Calculated properties

r2SCAN run on ZrTaP (Pnma) finished: EFG tensor eigenvalue Vzz for Zr = 1.31 ×10²¹ V/m², EFG asymmetry parameter η at the Zr site = 0.96, Zr quadrupolar coupling constant CQ (absolute value) = 5.56 MHz, highest zero-field quadrupole resonance frequency of the Zr nuclei = 1.48 MHz, EFG tensor eigenvalue Vzz for Ta = -12.3 ×10²¹ V/m², EFG asymmetry parameter η at the Ta site = 0.15